Calculated properties

According to TM, a Hf substitutional on Y in MgY₂Rh₄P₃ [C222, #21] (sublattice concentration 1/6) (remark: doubtful: it includes the strain energy of another functional's geometry) has a ΔE_sub of 0.97 eV.
According to hybrid DFT (HSE06), copper(II) metavanadate [P1̄, #2] ((001) plane strained biaxially by -0.8%) has a longest V–X distance (X = first-shell neighbor) of 1.987 Å and a lattice strain Δd/d0 of the (001) planes of 0.425 %.
According to DFT (r2SCAN), ZrGa2Al6 [C2/m] has a D(EF) of 0.34 per eV per atom.
At the r2SCAN+rVV10 level, HgCdPCl [Pmma] shows a largest eigenvalue of κ_lat (r2SCAN, phonon BTE, T = 300 K) of 2.18 W m-1 K-1.
At the RS-DDH level, Ca₂LaNbO₆ [R3, #146] (under 4 GPa) shows a computed E_gap of 6.03 eV.
At the r2SCAN+U shifted to the HSE06 gap level, VSbO2Br [P21/m] shows an optical absorption edge at 1 μm⁻¹ (direct transitions only) of 3.22 eV, a computed onset energy in excess of the band gap Eg of 0.23 eV, an optical absorption edge at 10 μm⁻¹ (direct transitions only) of 3.59 eV, an optical absorption coefficient for vertical transitions at a wavelength of 589 nm of 0.00 per μm and an ideal solar cell efficiency η (thickness L = 0.5 μm, direct absorption) of 2.7 %.
At the r2SCAN+rVV10 level, CsTl₂ZnCl₅ [I4/mcm, #140] shows a nearest-neighbour Zn–Cl distance of 2.26 Å, a nearest-neighbour Tl–Cl distance of 3.17 Å and a nearest-neighbour Cs–Cl distance of 3.55 Å.
According to DFT (r2SCAN), cuspidine (Ca₄Si₂O₇F₂) has an energy separation between the two highest valence bands of 0.00 eV.